At the r²SCAN with HSE06 band edges level, a Ho/In₂AsP(001) stack (remark: this method failed a lab check: a barrier's change between two contacts on one III–V crystal; this method failed a lab check: a barrier's change between two nitrides or other such compounds on Si or Ge; 4f levels left out) shows an n-type Schottky barrier of -0.50 eV and a p-type Schottky barrier of 1.25 eV. At the r²SCAN level, MnFeRu₂ [Ama2] shows a theoretical density of 9.89 g/cc, an energy above the convex hull of competing phases of 62 meV per atom, a crystal binding energy relative to isolated atoms of 5.12 eV/atom and a DOS(EF) of 0.62 per eV per atom. At the PET-OMAD-S (machine-learned potential) level, ordered In₀.₂₅Al₀.₇₅P₀.₇₅Sb₀.₂₅ [Pmm2] (ε_biax = -1.5% in the (001) plane) shows a softest optical mode frequency at q = 0 (negative if unstable) of 59.94 cm-1. According to LDA, Cu₂GeCl₆ [R3̄] has a softest optical mode frequency at q = 0 (negative if unstable) of 37.17 cm-1. According to r²SCAN + SOC, Cu₂HgSiTe₂Se₂ [C2] (remark: The undoped crystal's own electrons and holes change the coefficient by 10 μV/K or more up to 10¹⁹ per cm³ at 600 K and up to 10²⁰ at 900 K, and the second set's often at heavier doping and lower temperature too. Those values, of which some even have their sign reversed, hang on the gap, and on giving electrons and holes the same relaxation time. r2SCAN usually makes a gap too narrow. HSE06 gives these bands a gap of 0.76 eV) has an intrinsic thermopower along the third most conductive direction at 300 K of -362 μV/K, an intrinsic thermopower along the third most conductive direction at 600 K of -227 μV/K and an intrinsic thermopower along the third most conductive direction at 900 K of -112 μV/K. At the r²SCAN level, K₃CeTa₂O₉ [P3̄m1] shows a N(EF) with SOC of 0.35 per eV per atom. According to r²SCAN+rVV10, a chemically disordered alloy of In₀.₇₃₃La₀.₂₆₇Te [Fm3̄m] has an average indium–tellurium nearest-neighbour (NN) separation of 3.21 Å and an average lanthanum–tellurium nearest-neighbour (NN) separation of 3.21 Å. At the r²SCAN+rVV10 with HSE06 band edges level, the SrS₂(001) [I4/mcm]/CuInSe₂(110) [I4̄2d] heterojunction shows a valence band offset (SrS₂ relative to CuInSe₂) of 0.0261 eV and a conduction band offset (SrS₂ relative to CuInSe₂) of 1.66 eV. At the r²SCAN+rVV10 level, PdPBr₃ [C2/m] shows a convex hull distance ΔE_hull of 0.0 meV per atom, a crystal binding energy relative to isolated atoms of 2.92 eV/atom and a theoretical density of 4.21 g/cc. At the r²SCAN level, ordered Hg₀.₂Mg₀.₈S [I4̄] shows a conduction-band effective mass of 0.32 m_e. At the HISS+SOC level, Sr4HfPbO8 [P2/m] shows a calculated minimum direct band gap of 4.347 eV. At the r²SCAN shifted to the HSE06 gap level, Cs2K2NaReO6 [C2/m] shows an absorption threshold for vertical transitions at α = 1 μm⁻¹ of 3.96 eV, a calculated absorption onset energy minus bandgap of 0.52 eV, an absorption threshold for vertical transitions at α = 10 μm⁻¹ of 4.20 eV, an optical absorption coefficient for vertical transitions at a wavelength of 589 nm of 0.00 per μm and a photovoltaic efficiency limit of a 0.5 μm film from direct optical transitions of 0.2 %. According to r²SCAN, VMn₄Co₁₀Si₅ [R3̄m] has a first-neighbor distance r(Co–Si) of 2.38 Å, a first-neighbor distance r(V–Co) of 2.39 Å and a first-neighbor distance r(Mn–Co) of 2.41 Å. At the r²SCAN+rVV10 level, amorphous ITZO (Sn:In:Zn = 65:21:14) (remark: a learned potential made the glass) shows an electronic contribution to the dielectric constant of 4.34 and a static dielectric constant ε0 of 14.4. According to HSEsol, Mo₄ZrN₄ [I4/m] has a density of states N(E) averaged over approximately EF ± 0.2 eV of 0.334 states/eV per atom. At the rev-vdW-DF2 level, PdPt₃Se₄ [C2/m] shows a density of states N(E) averaged over approximately EF ± 0.2 eV of 0.505 states/eV per atom.